Computed values

Compound  Space group  Functional  Average on-site IFC (Y) [N/m]  Average on-site IFC (Pd) [N/m]
Y$_{3}$Pd  No. 62  r2SCAN  73  64